sodium strontium chloride Na5SrCl7 (Cmcm, #63) / r2SCAN shifted to the HSE06 gap / photon energy hν at the 1 per micron onset of direct absorption: 6.57 eV / theoretical offset of the absorption onset above the band gap: 0.08 eV / photon energy hν at the 10 per micron onset of direct absorption: 7.20 eV / direct optical absorption coefficient α at λ = 589 nm: 0.00 per μm / photovoltaic efficiency limit of a 0.5 μm film from direct optical transitions: 0.0 %